Calculated properties

Ca4Cu in C2/m
functional: r2SCAN
phonon-limited resistivity at 300 K: 21.9 μΩ cm

parakeldyshite (Na$_2$ZrSi$_2$O$_7$) in P$\bar{1}$, holes
functional: HSE06 + SOC
highest power factor over relaxation time (300 K): 8.7 ×10¹⁰ W/(m K² s)
highest power factor over relaxation time (600 K): 14 ×10¹⁰ W/(m K² s)

Au1 Hf3 N1 in Pm$\bar{3}$m, -1% biaxial strain parallel to (110)
functional: OFR2
volume: 16.4 Å³ per atom

Bi2 O7 Si2 in C2/m, P substitutional on Si (P$_{Si}$)
functional: r2SCAN with HSE06 band edges
remark: further charges may be stable
zero phonon line (hole capture at charge 0): 2.73 eV
relaxation energy (hole capture at charge 0): 1.75 eV
mean phonon energy (hole capture at charge 0): 39 meV
lower bound on the Huang Rhys factor (hole capture at charge 0): 45.0
classical barrier to nonradiative capture (hole capture at charge 0): 0.14 eV
emission peak if radiative (hole capture at charge 0): 0.98 eV

Ag2 In4 Sc1 in P4/mmm
functional: r2SCAN
mean Bader basin volume (Sc): 12.6 Å³
mean Bader basin volume (Ag): 21.9 Å³
mean Bader basin volume (In): 24.5 Å³

Bi3 La2 Y1 in P$\bar{3}$m1
functional: HSE06
computed band gap with spin-orbit coupling: 0.00 eV

Ag5 Ca6 Ge1 in Cmmm
functional: r2SCAN
mean Bader basin volume (Ca): 14.9 Å³
mean Bader basin volume (Ag): 33.9 Å³
mean Bader basin volume (Ge): 37.9 Å³

Ag2 Al1 Ga1 O4 in I$\bar{4}$
functional: r2SCAN
bulk modulus: 120 GPa

Ta3V7Si6 in P-62m
functional: r2SCAN
field gradient Vzz (Ta): 6.63 ×10²¹ V/m²
field gradient's asymmetry (Ta): 0.33
quadrupole coupling size (Ta): 508 MHz
highest NQR line (Ta): 108 MHz

In7Sn2 in P-31m
functional: r2SCAN
mean Bader charge (In): 0.03 e
mean Bader charge (Sn): -0.11 e

Au1 O4 Te1 in C2/m
functional: r2SCAN
distance to the next valence band: 0.73 eV

Hg1 Mg1 S4 Zn2 in I$\bar{4}$2m
functional: HSE06
computed band gap: 2.68 eV

F2 Ga2 Ge1 O4 in Pnma
functional: r2SCAN
electron Frohlich coupling: 1.63
electron polaron binding: 119 meV
electron polaron mass: 0.46 m_e
hole Frohlich coupling: 4.67
hole polaron binding: 356 meV
mean longitudinal polar phonon: 71 meV

Mn1 O3 Zn2 in P$\bar{3}$m1
functional: PBEsol+DMFT
largest lasting moment of a d shell in the paramagnet: 4.842 μB
largest instantaneous moment of a d shell: 4.857 μB

La3CuAl3Si2 in P31m
functional: vdW-DF-cx
density of states within about 0.4 eV of the Fermi level: 0.469 states/eV per atom

C$_{10}$H$_{11}$NO$_4$ in P$\bar{1}$
functional: r2SCAN+rVV10
energy above hull: 304 meV/atom
cohesive energy: 4.82 eV/atom
density: 1.49 g/cm³

Mo4 Nb1 Ta3 in P4/mmm, Ti substitutional on Ta (Ti$_{Ta}$) (site 3 of 3), substitution level 1/12
functional: PET-MAD-S 1.6 (machine-learned potential)
substitution energy: 0.24 eV

Eu1 Ni1 Si2 in Cmcm
functional: r2SCAN
states at the Fermi level: 0.58 per eV per atom

In3 Rh2 in P$\bar{3}$m1
functional: r2SCAN
absorption of a small sphere in water (400 to 700 nm): 24 μm²/μm³
absorption of a small sphere in water (700 to 1350 nm): 7.6 μm²/μm³

C2 Cr1 La1 Mn1 in I$\bar{4}$m2
functional: r2SCAN
colour CIELAB (L*): 75
colour CIELAB (a*): -1
colour CIELAB (b*): 7
colour CIELAB (C*): 8

tetragonal magnesium manganite
functional: r2SCAN+U
mean Bader charge (Mg): 1.75 e
mean Bader charge (Mn): 1.81 e
mean Bader charge (O): -1.34 e

Au2 Sn1 Tm2 in P4$_2$/mnm
functional: HSE06
remark: 4f levels left out
computed band gap: 0.00 eV

CoTiNbO6 in P42nm
functional: r2SCAN+U
distance to the next valence band: 0.00 eV

N3 W1 Y1 in C2/c, at T = 300 K
functional: r2SCAN
lattice thermal conductivity (a): 6.2 W/(m K)
lattice thermal conductivity (b): 4.9 W/(m K)
lattice thermal conductivity (c): 10 W/(m K)